With r²SCAN+rVV10, we obtain for Gd4Te3Se4 in C2/m a band centre from the valence band top (filled shells, Te 5p) of -1.86 eV, an electrons per atom (filled shells, Se 4p) of 4.6 and a band centre from the valence band top (filled shells, Se 4p) of -1.87 eV. With r²SCAN, we obtain for Ce3CuSnS7 in P63 a band centre from the valence band top (filled shells, Sn 5s) of -9.44 eV, an electrons per atom (filled shells, Sn 5p) of 1.9, an electrons per atom (filled shells, S 3p) of 4.7 and a band centre from the valence band top (filled shells, S 3p) of -3.32 eV. Calculations on Ba3In2P4 in C2/c, No. 15 with r²SCAN+rVV10 yield a band centre from the valence band top (filled shells, P 3p) of -1.66 eV. With r²SCAN+rVV10, we obtain for Cs2NaSbS4 in Fddd, No. 70 a band centre from the valence band top (filled shells, S 3p) of -1.21 eV. With r²SCAN+rVV10, we obtain for vacancy-ordered double perovskite Cs2TeBr6 a band centre from the valence band top (filled shells, Br 4p) of -1.65 eV. Calculations on RbAcTe4 in P4/nbm, No. 125 with r²SCAN+rVV10 yield a band centre from the valence band top (filled shells, Te 5s) of -10.95 eV, an electrons per atom (filled shells, Te 5p) of 4.4 and a band centre from the valence band top (filled shells, Te 5p) of -2.48 eV. With r²SCAN+rVV10, we obtain for Sr3GaSb3 in P21/c a band centre from the valence band top (filled shells, Sb 5p) of -1.72 eV. Calculations on CsLiSbCl6 in P312, No. 149 with r²SCAN+rVV10 yield a band centre from the valence band top (filled shells, Cl 3p) of -2.73 eV.